DFT results

L12 AuCu3 (space group Pm-3m) was studied in SCAN, where its electronic density of states near the Fermi level (within about 0.2 eV) equals 0.265 states/eV per atom.
Within GGA-PBE, CsCl-type ScRu (+0.5% biaxial strain in the (001) plane) is found to have an electronic density of states near the Fermi level (within about 0.2 eV) of 0.952 states/eV per atom, a Fermi velocity averaged over the Fermi surface of 5.088 10⁵ m/s, a strain energy of 0.671 meV atom⁻¹ and an average of the two in-plane principal stresses (tension taken as positive) of 1.258 GPa.
Within r2SCAN+rVV10, orthorhombic ScGa2YN4 (space group Cmmm, orthorhombic) is found to have an electronic density of states near the Fermi level (within about 0.2 eV) of 0.072 states/eV per atom.
Within r2SCAN meta-GGA, cubic TiTaCu2 (space group Fm-3m, cubic) (on the lattice of TiTaMo2) is found to have an electronic density of states near the Fermi level (within about 0.2 eV) of 1.224 states/eV per atom, a Fermi velocity averaged over the Fermi surface of 1.984 10⁵ m/s, a direction-averaged ω_p of 3.388 eV and an orientationally averaged ρλ figure of merit of 11.72 10⁻¹⁶ Ω m².
Within GGA-PBEsol, cubic hafnium carbide (space group Fm-3m, cubic) (on the lattice of HfN) is found to have an electronic density of states near the Fermi level (within about 0.2 eV) of 0.140 states/eV per atom.
Within r2SCAN meta-GGA, the (100) surface of WMoN (space group I-4m2) (8.5 Å film) is found to have an electronic density of states near the Fermi level (within about 0.2 eV) of 0.440 states/eV per atom.
hexagonal Ti3Co3Ge2Si (space group P-62m, hexagonal) was studied in r2SCAN meta-GGA, where its electronic density of states near the Fermi level (within about 0.2 eV) equals 0.637 states/eV per atom, its DOS spin polarization near E_F equals 14.37 % and its largest atomic spin magnetic moment equals 0.389 μB.
Within optB86b-vdW, Zr2NbCN2 (space group I4mm) is found to have an electronic density of states near the Fermi level (within about 0.2 eV) of 0.323 states/eV per atom.
Within GGA-PBE, trigonal Ga2PSb (space group P3m1, trigonal) (on the lattice of In2PSb) is found to have an electronic density of states near the Fermi level (within about 0.2 eV) of 0.110 states/eV per atom.
Within DFT-LDA, a sheet of monoclinic TiMoS4 (space group Cm, monoclinic) (1 layer) is found to have an electronic density of states near the Fermi level (within about 0.2 eV) of 0.559 states/eV per atom.
Within GGA-PBE, tetragonal Ba2Mn3As2O2 (space group I4/mmm, tetragonal) (remark: not the ground state; doubtful) is found to have an electronic density of states near the Fermi level (within about 0.2 eV) of 0.558 states/eV per atom.
Within GGA-PBE, AlB2-type TiB2 (space group P6/mmm) (at 5 GPa) is found to have an electronic density of states near the Fermi level (within about 0.2 eV) of 0.129 states/eV per atom.
Within GGA-PBEsol, tetragonal NbCu2Ir (space group P4/mmm, tetragonal) (on the lattice of NbRu2Ir) is found to have an electronic density of states near the Fermi level (within about 0.2 eV) of 0.984 states/eV per atom, a Fermi velocity averaged over the Fermi surface of 3.219 10⁵ m/s, a direction-averaged ω_p of 5.010 eV, a Drude ħω_p (ab-plane component) of 5.575 eV, a c-axis unscreened plasma energy of 3.622 eV and an orientationally averaged ρλ figure of merit of 7.970 10⁻¹⁶ Ω m².
Within DFT-LDA, δ-TiCu is found to have an electronic density of states near the Fermi level (within about 0.2 eV) of 1.208 states/eV per atom and a Fermi velocity averaged over the Fermi surface of 3.909 10⁵ m/s.
tetragonal HfZrMo2N4 (space group P4/mmm, tetragonal) was studied in GGA-PBEsol, where its electronic density of states near the Fermi level (within about 0.2 eV) equals 0.637 states/eV per atom.
B1 lanthanum antimonide was studied in DFT-LDA, where its electronic density of states near the Fermi level (within about 0.2 eV) equals 0.137 states/eV per atom.
β-brass (CuZn) (space group Pm-3m) (-1% biaxial strain in the (111) plane) was studied in DFT-LDA, where its electronic density of states near the Fermi level (within about 0.2 eV) equals 0.240 states/eV per atom and its Fermi velocity averaged over the Fermi surface equals 13.04 10⁵ m/s.
Within r2SCAN meta-GGA, Mg3InC (space group Pm-3m) is found to have an electronic density of states near the Fermi level (within about 0.2 eV) of 0.305 states/eV per atom, a shear modulus (VRH average) of 43.16 GPa, a VRH-averaged elastic modulus E of 106.6 GPa, an elastic tensor component C11 of 122.4 GPa, an elastic tensor component C12 of 39.50 GPa and an elastic tensor component C44 of 44.36 GPa.
Within GGA-PBEsol, CdO (space group Fm-3m) (at 4 GPa) is found to have an electronic density of states near the Fermi level (within about 0.2 eV) of 0.040 states/eV per atom.
2H-niobium disulfide (at 8 GPa) was studied in rSCAN, where its electronic density of states near the Fermi level (within about 0.2 eV) equals 0.796 states/eV per atom.
trigonal TaTiC (space group P3m1, trigonal) (on the lattice of TaVC) was studied in WC, where its electronic density of states near the Fermi level (within about 0.2 eV) equals 0.833 states/eV per atom and its Fermi velocity averaged over the Fermi surface equals 3.081 10⁵ m/s.
L12 Pt3Sn was studied in r2SCAN meta-GGA, where its electronic density of states near the Fermi level (within about 0.2 eV) equals 0.286 states/eV per atom and its Fermi velocity averaged over the Fermi surface equals 3.237 10⁵ m/s.
Within DFT-LDA, cubic Laves phase HfZn2 (+1.6% biaxial strain in the (001) plane, other dimensions held) is found to have an electronic density of states near the Fermi level (within about 0.2 eV) of 1.119 states/eV per atom, a strain energy of 8.496 meV atom⁻¹ and an average of the two in-plane principal stresses (tension taken as positive) of 5.315 GPa.
tetragonal zirconium monosulfide (space group P4/nmm, tetragonal) (+4.5% shear strain between [100] and [001]) was studied in r2SCAN meta-GGA (remark: doubtful: the cells may differ in a second way, such as a distortion that only some of them made, so their differences needn't come from the stated change), where its electronic density of states near the Fermi level (within about 0.2 eV) equals 0.487 states/eV per atom, its Fermi velocity averaged over the Fermi surface equals 4.773 10⁵ m/s, its direction-averaged ω_p equals 4.761 eV, its orientationally averaged ρλ figure of merit equals 13.34 10⁻¹⁶ Ω m², its strain energy equals -3.977 meV atom⁻¹ and its tangential stress equals 0.848 GPa.
Within GGA-PBEsol, CsCl-type InRh (space group Pm-3m, cubic) is found to have an electronic density of states near the Fermi level (within about 0.2 eV) of 0.564 states/eV per atom, a Fermi velocity averaged over the Fermi surface of 4.045 10⁵ m/s, a direction-averaged ω_p of 4.991 eV and an orientationally averaged ρλ figure of merit of 11.87 10⁻¹⁶ Ω m².
Within PBE+rVV10L, tetragonal PtAl4 (space group I4/mmm, tetragonal) is found to have an electronic density of states near the Fermi level (within about 0.2 eV) of 0.389 states/eV per atom.
gold was studied in r2SCAN meta-GGA, where its electronic density of states near the Fermi level (within about 0.2 eV) equals 0.270 states/eV per atom, its Fermi velocity averaged over the Fermi surface equals 14.26 10⁵ m/s, its shear modulus (VRH average) equals 18.33 GPa, its VRH-averaged elastic modulus E equals 52.90 GPa, its elastic tensor component C11 equals 168.7 GPa and its elastic tensor component C12 equals 147.0 GPa. In the lab, it shows a shear modulus of 27.8 GPa (298 K), a Young's modulus of 79 GPa (fcc, 293 K, annealed), a C11 of 186 GPa (fcc, single crystal, 298 K) and a C12 of 157 GPa (fcc, single crystal, 298 K).
Within GGA-PBEsol, orthorhombic NiCuAl (space group Imm2, orthorhombic) is found to have an electronic density of states near the Fermi level (within about 0.2 eV) of 0.461 states/eV per atom, a Fermi velocity averaged over the Fermi surface of 6.279 10⁵ m/s, a shear modulus (VRH average) of 51.98 GPa, a VRH-averaged elastic modulus E of 141.2 GPa, a Poisson's ratio from the Hill-averaged bulk and shear moduli of 0.358 and a longitudinal acoustic velocity (polycrystalline average) of 5.770 km s⁻¹.
Rh2CuAl (space group Pmm2) was studied in r2SCAN meta-GGA, where its electronic density of states near the Fermi level (within about 0.2 eV) equals 0.518 states/eV per atom, its Fermi velocity averaged over the Fermi surface equals 4.798 10⁵ m/s, its shear modulus (VRH average) equals 86.09 GPa, its VRH-averaged elastic modulus E equals 227.2 GPa, its direction-averaged ω_p equals 5.590 eV and its orientationally averaged ρλ figure of merit equals 9.500 10⁻¹⁶ Ω m².
Within GGA-PBE, NiAs-type scandium monotelluride (space group P63/mmc, hexagonal) (+2.4% uniaxial strain along [0001]) is found to have an electronic density of states near the Fermi level (within about 0.2 eV) of 0.851 states/eV per atom, a Fermi velocity averaged over the Fermi surface of 3.202 10⁵ m/s, a strain energy of 2.277 meV atom⁻¹ and a uniaxial stress (+ tensile, − compressive) of 1.127 GPa.
hexagonal close-packed zinc (at 8 GPa) was studied in DFT-LDA, where its electronic density of states near the Fermi level (within about 0.2 eV) equals 0.189 states/eV per atom.
hexagonal niobium diboride (+0.5% uniaxial strain along [0001]) was studied in WC, where its electronic density of states near the Fermi level (within about 0.2 eV) equals 0.339 states/eV per atom, its Fermi velocity averaged over the Fermi surface equals 8.258 10⁵ m/s, its strain energy equals 0.245 meV atom⁻¹ and its uniaxial stress (+ tensile, − compressive) equals 1.887 GPa.